| compound | space group | system | experiment | theory | remark | result |
|---|---|---|---|---|---|---|
| Au2GeS3 | Cmc21, no. 36 | - | - | r2SCAN | - | ρ_calc 5.55 g/cc; energy above the convex hull of competing phases 47 meV atom⁻¹; cohesive energy per atom 3.47 eV atom⁻¹ |
| CaMnO3 (calcium manganese oxide) | I4/mcm, no. 140 | - | - | PET-OMat-S (machine-learned potential) | without LO-TO splitting | highest-frequency Γ mode without LO–TO splitting 669 cm⁻¹ |
| ScInGaN3 | P3m1, no. 156 | - | - | GW (G₀W₀@PBE) | - | calculated bandgap energy 2.55 eV |
| NiOsSe4 | P21/c, no. 14 | - | - | PBEsol+DMFT at 600 K with a fixed double counting, paramagnetic | - | DMFT gap in the paramagnetic phase 0.0 eV; mass enhancement m*/m from DFT+DMFT 1.8; DMFT Sommerfeld coefficient per mole of formula units 13.4 mJ/(mol K²); maximum DMFT instantaneous local moment √⟨m_z²⟩ 1.07 μ_B; max. long-lived local moment m_z (DMFT, PM phase) 0.5 μ_B |
| ordered Sc0.5Ga0.5N | P3m1, no. 156 | (0001) plane strained biaxially by +3%, remaining dimensions unchanged | - | PBE | - | strain energy E_s 23.67 meV atom⁻¹; average in-plane normal stress (+ tensile, − compressive) 9.122 GPa |
| In2S3 (diindium trisulfide) | P-3m1, no. 164 | - | - | r2SCAN | - | conduction-band density of states effective mass 0.20 m_0; minimum directional electron effective mass 0.21 m_0; m*_e along the heaviest axis 0.23 m_0; interband spacing to the next-higher band at the electron band edge 0.91 eV; r²SCAN hole DOS mass m_dh 9.83 m_0; smallest principal effective mass of holes 2.41 m_0 |
| LiNb2Se4 | P-3m1, no. 164 | - | - | r2SCAN with the coupling to phonons | - | γ (r2SCAN) 15.18 mJ/(mol K²) |
| diamond (carbon) | - | biaxially strained by +1.6% in the (001) plane | unstrained C (diamond, Fd-3m): highest zone-centre phonon 1332 cm⁻¹ (single crystal, T2g, Raman) | PBEsol | without LO-TO splitting | highest-frequency Γ mode without LO–TO splitting 1280 cm⁻¹ |
| CuCrO4 (cupric chromate) | Cmcm, no. 63 | - | - | r2SCAN | - | calculated lowest direct bandgap 0.87 eV |
| Li2HfN2 | P-3m1, no. 164 | - | - | r2SCAN | - | ρ_calc 7.41 g/cc; energy above the convex hull of competing phases -111 meV atom⁻¹; cohesive energy per atom 5.18 eV atom⁻¹ |
| ZrNb6Zn | P4mm, no. 99 | - | - | r2SCAN | - | cell volume per atom 18.1 A^3/atom |
| GaBAs2 | P-4m2, no. 115 | - | - | PET-OMAD-S (machine-learned potential) | - | cell volume per atom 17.8 A^3/atom |
| Ta2BSe2 | P-3m1, no. 164 | - | - | r2SCAN+rVV10 | - | net spin moment 0.00 Bohr magnetons per atom |
| Ba3FeN3 | P63/m, no. 176 | - | - | r2SCAN | - | ρ_calc 5.38 g/cc; DOS at E_F 0.07 per eV per atom |
| BaSrVO4 | P4/nmm, no. 129 | bands: r2scan, kelvin: 600 | - | r2SCAN+DMFT on the frontier bands at 600 K | - | single-axis instantaneous local moment (frontier-band DMFT) 0.99 μ_B |
| Ba3Ag4Ge5 | I-4m2 | - | - | the learned potential PET-MAD, at its own relaxed structure and not DFT's | - | MLIP-relaxed volume 24.98 A^3/atom; ML-potential energy of formation for structures optimised with the same potential -0.222 eV atom⁻¹; machine-learned force field energy above the hull of competing phases at MLFF-optimised geometries 255 meV atom⁻¹ |